compound; space group; system; method; calculated E_g [eV]
Pb3Ge5; Amm2; +2.25% (010) biaxial strain, out-of-plane dimension fixed; WC; 0.00
MgBeGe2As4; I-4; -; HSE12s; 1.31